Computed values

With hybrid DFT (HSE06), we obtain for Sr4CaYCu4Co2O14 (C2/m) a calculated energy gap for one spin direction of 1.22 eV.
With hybrid DFT (HSE06), we obtain for KPu3Cl8 (Pm-3m) a calculated energy gap for one spin direction of 6.37 eV.
Calculations on RbMnZrS3 (Cmcm) with hybrid DFT (HSE06) yield a calculated energy gap for one spin direction of 2.04 eV.
Calculations on YAm4O9 (Imm2) with hybrid DFT (HSE06) yield a calculated energy gap for one spin direction of 5.29 eV.
Calculations on KAu2O4 (I41/a) with hybrid DFT (HSE06) yield a calculated energy gap for one spin direction of 3.51 eV.
Calculations on Cm6ZrO12 (R-3) with hybrid DFT (HSE06) yield a calculated energy gap for one spin direction of 5.59 eV.
Calculations on LiMn3Se2S4 (P-3m1) with hybrid DFT (HSE06) yield a calculated energy gap for one spin direction of 1.44 eV.